Simulation summary

monoclinic Tl2CdNp3O12 in No. 12 | r2SCAN+U | magnetisation 0.035 T
orthorhombic Fe7Pd6 in No. 55 | DFT (r2SCAN) | magnetisation 1.48 T | spin polarisation at Fermi level -48 %
rhombohedral Cs3Be2F8 in No. 166 | DFT (r2SCAN) | magnetisation 0.049 T | spin polarisation at Fermi level -100 %
FeCo7Rh2 in P-1 | DFT (r2SCAN) | magnetisation 1.78 T | spin polarisation at Fermi level -57 %
tetragonal Sc2TaNbGe2 in No. 115 | DFT (r2SCAN) | magnetisation 0.12 T | spin polarisation at Fermi level 26 %
tetragonal VCrMn in No. 99 | DFT (r2SCAN) | magnetisation 0.061 T | spin polarisation at Fermi level -24 %
triclinic Mg3Ti4(PO4)6 in No. 2 | r2SCAN+U | magnetisation 0.11 T
monoclinic Cs2Ac2US6 in No. 12 | r2SCAN+rVV10 | magnetisation 0.059 T
monoclinic CuCoMnSe3 in No. 11 | r2SCAN+rVV10 | magnetisation 0.13 T | spin polarisation at Fermi level 55 %
rhombohedral Cs3Np3ZrSe8 in No. 166 | r2SCAN+rVV10 | magnetisation 0.27 T
monoclinic CeMnCl6 in No. 12 | r2SCAN+U+rVV10 | magnetisation 0.27 T
K2NaNiF6 in I4/mmm | r2SCAN+U | magnetisation 0.086 T
rhombohedral BaAg3F12 in No. 167 | DFT (r2SCAN) | magnetisation 0.050 T | spin polarisation at Fermi level -99 %
cubic Fe15Ni in No. 221 | DFT (r2SCAN) | magnetisation 2.53 T | spin polarisation at Fermi level -60 %
monoclinic CuAu2F8 in No. 14 | r2SCAN+U | magnetisation 0.077 T
rhombohedral Li3Pa3Se8 in No. 166 | r2SCAN+rVV10 | magnetisation 0.061 T | spin polarisation at Fermi level 100 %
monoclinic Ag2PuCl6 in No. 14 | r2SCAN+rVV10 | magnetisation 0.20 T
monoclinic Rb3LiU2Te6 in No. 12 | r2SCAN+rVV10 | magnetisation 0.10 T | spin polarisation at Fermi level 100 %
rhombohedral Ag3NpBr8 in No. 166 | r2SCAN+rVV10 | magnetisation 0.067 T | spin polarisation at Fermi level 96 %
triclinic Bi2V3(PO4)6 in No. 1 | r2SCAN+U | magnetisation 0.078 T
cubic Mg4Co7Sb6 in No. 229 | DFT (r2SCAN) | magnetisation 0.024 T | spin polarisation at Fermi level -1 %
cubic Li4CaCu3F12 in No. 204 | r2SCAN+U | magnetisation 0.18 T
Cs2PO4 in P21/m | r2SCAN+rVV10 | magnetisation 0.076 T
trigonal Ba3InPu2O9 in No. 164 | DFT (r2SCAN) | magnetisation 0.34 T | spin polarisation at Fermi level 100 %
Y2PtSi2 in C2/m | DFT (r2SCAN) | magnetisation 0.058 T | spin polarisation at Fermi level 49 %
orthorhombic FeAlB in No. 51 | DFT (r2SCAN) | magnetisation 0.26 T | spin polarisation at Fermi level -21 %
monoclinic Tl2NpI2Br4 in No. 12 | r2SCAN+U | magnetisation 0.10 T
Y2Ni16Al in R3m | DFT (r2SCAN) | magnetisation 0.31 T | spin polarisation at Fermi level -64 %
orthorhombic LaMnN2 in No. 59 | DFT (r2SCAN) | magnetisation 0.00 T | lead of parallel spins over the best other order -192.1 meV per magnetic atom
tetragonal Ra3AlO5 in No. 140 | DFT (r2SCAN) | magnetisation 0.071 T | spin polarisation at Fermi level -100 %
FeCo5 in Cmmm | DFT (r2SCAN) | magnetisation 2.09 T | spin polarisation at Fermi level -56 %
cubic UOs4P12 in No. 204 | DFT (r2SCAN) | magnetisation 0.090 T